DFT results

1. P1 S4 Tl3 [#62]: SCAN unit cell volume 873.9 Å³, number of atoms in the cell 32
2. As1 Ba2 [#141]: r²SCAN unit cell volume (12 atoms) 612.4 Å³, volume per atom 51.03 Å³
3. P2 Sc1 Zr1 [#166]: HSE06 unit cell volume (hexagonal axes, 12 atoms) 220.0 Å³
4. MnCrS2 [Pmmn]: r²SCAN unit cell volume (8 atoms) 133.7 Å³
5. Sn3SSe5 [P3m1]: optB88-vdW unit cell volume 240.4 Å³, number of formula units Z 1
6. Au1 Nb3 [#223]: LDA unit cell volume 135.7 Å³, number of formula units Z 2
7. Er2O2S [P-3m1]: HSE06 unit cell volume (5 atoms) 80.50 Å³
8. TlTaN2Br6 [Cm]: r²SCAN+rVV10 unit cell volume (20 atoms) 558.4 Å³, volume per atom 27.92 Å³
9. Ba1 Cu2 Ga1 [#166]: vdW-DF-C09 unit cell volume (hexagonal axes) 260.2 Å³, number of formula units Z 3, volume per atom 21.68 Å³
10. Rh1 Ru1 U1 Zn1 [#129]: r²SCAN unit cell volume 132.5 Å³, number of formula units Z 2
11. Cs2 Te1 [#225]: r²SCAN unit cell volume 720.1 Å³, number of formula units Z 4
12. Ge1 Pb1 Te2 [#160]: r²SCAN unit cell volume (hexagonal axes) 375.5 Å³, number of atoms in the cell 12
13. TlPtSbO6 [P312]: TM unit cell volume 113.8 Å³, number of formula units Z 1, volume per atom 12.65 Å³
14. La2 Mg1 [#69]: TM unit cell volume (12 atoms) 387.8 Å³
15. Al6 Mg1 Sc1 [#123]: PET-OMat-S (machine-learned potential) unit cell volume 140.0 Å³, number of atoms in the cell 8, volume per atom 17.50 Å³
16. Ba1 Cd2 Sb2 [#36]: PET-OMat-S (machine-learned potential) unit cell volume (20 atoms) 651.3 Å³, volume per atom 32.57 Å³
17. Cd1 Mg3 O4 [#31]: HSE06 unit cell volume (16 atoms) 204.8 Å³
18. N5 Nb2 Ti2 Zr1 [#8]: PET-OMat-S (machine-learned potential) unit cell volume 214.9 Å³, number of formula units Z 2
19. Ir4 Mo3 Ni2 W3 [#44]: MACE-MPA-0 (machine-learned potential) unit cell volume 346.3 Å³, number of atoms in the cell 24, volume per atom 14.43 Å³
20. Cd1 Cu2 S2 Si1 Te2 [#5]: HSE06+D3 unit cell volume 357.9 Å³, number of formula units Z 2
21. In1 Pd1 Rh1 Zn1 [#35]: HSEsol unit cell volume 118.8 Å³, number of atoms in the cell 8
22. Mo1 Ru1 Ti2 [#225]: r²SCAN unit cell volume (Z = 4) 239.5 Å³
23. Co6 Ge2 Si1 [#189]: PET-OMat-S (machine-learned potential) unit cell volume 103.3 Å³, number of formula units Z 1, volume per atom 11.48 Å³
24. Cd1 Se1 [#194]: r²SCAN unit cell volume (Z = 2) 93.40 Å³
25. pyrochlore AgSbO3: r²SCAN unit cell volume 1091 Å³, number of formula units Z 16, volume per atom 13.64 Å³
26. Cd2B9N9 [P2/m]: r²SCAN unit cell volume (80 atoms) 896.8 Å³, volume per atom 11.21 Å³
27. Rh1 Zr1 [#63]: r²SCAN unit cell volume 144.1 Å³, number of formula units Z 4, volume per atom 18.01 Å³
28. Cl5 Lu1 Rb2 [#12]: PBE unit cell volume 1126 Å³, number of formula units Z 4
29. Al1 N3 Y2 [#186]: r²SCAN unit cell volume 187.2 Å³, number of atoms in the cell 12
30. O6 Sn1 Sr1 Ti2 [#121]: PBEsol unit cell volume 236.1 Å³, number of atoms in the cell 20
31. Ir2 Si2 Th1 [#139]: PBEsol unit cell volume (10 atoms) 168.4 Å³, volume per atom 16.84 Å³
32. Ce4H(NH2)3N4 [Cm]: PBEsol unit cell volume (36 atoms) 385.2 Å³, volume per atom 10.70 Å³